Q: What does r2SCAN and r2SCAN+rVV10 give for ordered MoSe$_{1.5}$S$_{0.5}$ in P3m1?
A: The maximum Pockels coefficient r$_{max}$ is 2.54 pm/V, the maximum electro-optic figure of merit n³r is 42.6 pm/V and the largest n³r divided by the dielectric constant along the field is 6.44 pm/V.

Q: What does r2SCAN meta-GGA give for Nb$_7$B$_4$C$_4$ in Immm?
A: The mean Bader charge on niobium atoms is 1.57 e, the mean Bader charge on boron atoms is -0.89 e and the mean Bader charge on carbon atoms is -1.86 e.

Task: estimate the r2SCAN meta-GGA result for BiTiNbO$_6$ in Pna2$_1$.
Answer: calculated bandgap 2.76 eV

Q: What does r2SCAN meta-GGA give for strontium chromate(VI) (SrCrO$_4$) in I4$_1$/amd?
A: The splitting of the top two valence bands is 0.01 eV.

Task: estimate the r2SCAN+rVV10 result for the neutral yttrium vacancy (V$_\text{Y}$) in rocksalt yttrium monoantimonide in Fm-3m (Y-rich).
Answer: energy of formation 5.37 eV

Q: What does r2SCAN+D3(BJ) give for 2H-tungsten disulphide (biaxially strained by -2% in the (0001) plane)?
A: The strain perpendicular to the (0001) plane is 0.748 %.

Task: estimate the r2SCAN+rVV10 result for C$_{10}$H$_9$Cl$_4$N$_3$Pt in P2$_1$/m.
Answer: effective mass of electrons in the [101] direction 0.23 mₑ and m$_e$* along b 16 mₑ

Q: What does r2SCAN+rVV10 give for C18H16CoN6O2S2 in P-1?
A: The volume magnetization μ$_{0M}$ is 0.076 T.

Task: estimate the r2SCAN+rVV10 result for ordered CoTeBr$_{0.5}$Cl$_{0.5}$ in Pmm2.
Answer: Co 3d projected DOS at the Fermi level (states/eV per Co atom) 0.29, Te 5s projected DOS at the Fermi level (states/eV per Te atom) 0.005, Te 5p projected DOS at the Fermi level (states/eV per Te atom) 0.079, Br 4p projected DOS at the Fermi level (states/eV per Br atom) 0.10 and Cl 3p projected DOS at the Fermi level (states/eV per Cl atom) 0.078

Task: estimate the r2SCAN meta-GGA result for the neutral barium vacancy (V$_\text{Ba}$) in barium titanium oxide (BaTiO$_3$) in Amm2 (Ba-rich).
Answer: unrelaxed E$_{form}$ 10.56 eV

Q: What does PBEsol+DMFT give for neutral interstitial sulfur (S$_\text{i}$) in Ti$_3$InS$_6$ in P-3m1 (supercell of 30 atoms)?
A: The maximum long-time d-shell magnetic moment in the paramagnetic phase is 0.107 μ_B and the largest unscreened (instantaneous) d-shell local moment is 1.483 μ_B.

Task: estimate the r2SCAN meta-GGA result for CaYAgSe2S in Cmcm.
Answer: m$_e$* 0.76 mₑ

Task: estimate the rSCAN result for Ca$_3$MgGe$_6$ in Pm (remark: doubtful: it includes the strain energy of another functional's geometry).
Answer: ΔH$_f$ -0.27 eV per atom

Task: estimate the r2SCAN meta-GGA result for Sc$_3$S$_4$ in C2/m.
Answer: unscreened Drude plasma energy 2.14 eV, minimum unscreened ħω_p over polarizations 0.94 eV, lowest plasmon frequency 18.95 eV, solar absorptivity of the opaque material 75 %, T$_{lum}$ (film thickness 10 nm) 85 % and spectral width of the indefinite-permittivity range 0.17 eV

Task: estimate the DD-r2SCANH result for InAlSb2 in R3m.
Answer: calculated E$_g$ (direct) 1.096 eV

Q: What does r2SCAN+rVV10 give for cesium zinc scandium bromide (CsZn2ScBr8) in R-3?
A: The shortest Zn–Br bond length is 2.32 Å, the shortest Sc–Br bond length is 2.65 Å and the shortest Cs–Br bond length is 3.83 Å.

Q: What does r2SCAN meta-GGA give for CrMn$_2$Co in Fm-3m?
A: The net magnetization is 1.25 Bohr magnetons per atom.

Q: What does r2SCAN+rVV10 give for Ba2CaIr in Immm?
A: The reflectivity (450 nm) is 43 %, the reflectivity (550 nm) is 38 %, the reflectivity (633 nm) is 43 % and the reflectivity (650 nm) is 44 %.

Q: What does r2SCAN meta-GGA give for Y$_6$NiSi$_2$S$_{14}$ in P3?
A: The rms thermal displacement of Y atoms parallel to c at 298 K is 0.095 Å, the square root of the mean-square displacement (MSD) of Y along an axis normal to c at 298 K is 0.084 Å, the rms thermal displacement of Ni atoms parallel to c at 298 K is 0.109 Å, the square root of the mean-square displacement (MSD) of Ni along an axis normal to c at 298 K is 0.087 Å, the rms thermal displacement of Si atoms parallel to c at 298 K is 0.072 Å and the square root of the mean-square displacement (MSD) of Si along an axis normal to c at 298 K is 0.083 Å.

Task: estimate the r2SCAN + SOC result for hole carriers in KLiO in Cmce.
Answer: Seebeck coefficient (1e+18 cm⁻³ doping, 600 K) 863 μV/K, Seebeck coefficient (1e+19 cm⁻³ doping, 600 K) 664 μV/K, Seebeck coefficient (1e+20 cm⁻³ doping, 600 K) 466 μV/K and Seebeck coefficient (1e+21 cm⁻³ doping, 600 K) 266 μV/K

Task: estimate the Boltzmann equation in r2SCAN, with Mg's mass set to 70 result for Mg5Se4S in Cmc21 (temperature: 300, mass of: Mg, mass: 70.0).
Answer: wave-like tunneling fraction of the lattice thermal conductivity at 300 K from the Boltzmann transport equation in r2SCAN with the mass of one element altered 2.77 %, four-phonon scattering fraction for heat-carrying modes at 300 K from the Boltzmann transport equation with r2SCAN and an altered atomic mass for one element 13.1 %, phonon mean free path at 50% cumulative lattice thermal conductivity at 300 K (BTE, r2SCAN, one element's mass changed) 114.3 nm, κ$_L$ along a at 300 K (BTE, r2SCAN, one element's mass modified) 8.09 W m⁻¹ K⁻¹, κ$_L$ along b at 300 K (r2SCAN, phonon BTE, modified mass for one element) 9.50 W m⁻¹ K⁻¹ and c-axis lattice thermal conductivity at 300 K from the Boltzmann transport equation in r2SCAN with the atomic mass of one element altered 10.47 W m⁻¹ K⁻¹

Task: estimate the r2SCAN meta-GGA result for Cs3Na3P2 in R-3m.
Answer: ΔH$_f$ -0.36 eV per atom

Task: estimate the r2SCAN meta-GGA result for the boron-phosphorus pair (B$_\text{Si}$–P$_\text{Si}$) in 4H-carborundum.
Answer: energy of the lowest-lying structure found with net charge 0 and pair distance 4.36 Å, referenced to the closest pair 0.14 eV

Task: estimate the r2SCAN meta-GGA result for Y$_3$PdAl$_3$ in C2/m.
Answer: V$_{zz}$ at the Pd nucleus -6.01 ×10²¹ V/m², η of the EFG at Pd 0.62, unsigned quadrupole coupling constant (QCC) of Pd 95.8 MHz and highest NQR transition frequency for Pd 27.0 MHz

Task: estimate the r2SCAN meta-GGA result for alpha-lead(IV) oxide ([100] axis strained uniaxially by -0.5%).
Answer: softest optical mode frequency at q = 0 (negative if unstable) 82.70 cm-1

Q: What does r2SCAN+U give for CaLa$_2$CrO$_6$ in P-1?
A: The elastic constant C$_{11}$ is 208 GPa, the elastic constant C$_{12}$ is 126 GPa, the elastic constant C$_{13}$ is 110 GPa, the elastic constant C$_{22}$ is 182 GPa, the elastic constant C$_{23}$ is 111 GPa and the elastic constant C$_{33}$ is 241 GPa.

Q: What does HSE06 hybrid DFT give for beta-NaFeO2-type lithium gallium sulfide?
A: The calculated minimum direct band gap is 4.25 eV and the calculated E$_{gap}$ with SO coupling is 4.23 eV.
Measurements on it find a band gap of 4.15 eV.

Q: What does r2SCAN with HSE06 band edges give for oxygen on the nitrogen site (O$_\text{N}$) in Hf$_3$O$_3$N$_2$ in Cm (2a site at (0.16, 0, 0.51)) (remark: further charges may be stable)?
A: The no. of unpaired e⁻ (charge +1) is 0.00 and the no. of unpaired e⁻ (charge 0) is 1.

Task: estimate the r2SCAN meta-GGA result for the SnGe$_4$C(100) surface in I-4m2 (7.6 Å layer with hydrogen surface passivation).
Answer: calculated bandgap 0.00 eV

Task: estimate the r2SCAN meta-GGA result for zirconium monogermanide (ZrGe) in Pnma (temp. 300 K).
Answer: frequency ω at which the normalized cumulative κ$_L$ reaches 50% 102 cm-1 and frequency ω at which the normalized cumulative κ$_L$ reaches 90% 181 cm-1

Task: estimate the r2SCAN meta-GGA result for antiperovskite Mn$_3$SnN.
Answer: reflectivity (450 nm) 41 %, reflectivity (550 nm) 50 %, reflectivity (633 nm) 55 % and reflectivity (650 nm) 55 %

Task: estimate the r2SCAN meta-GGA result for ordered In$_{0.125}$Ga$_{0.875}$As in F-43m.
Answer: rigidity modulus 44.0 GPa, E 109 GPa, transverse contraction ratio 0.24, ρ$_{calc}$ 5.32 g/cm^3, bulk modulus under hydrostatic loading 69.8 GPa and Ranganathan–Ostoja-Starzewski anisotropy index 0.43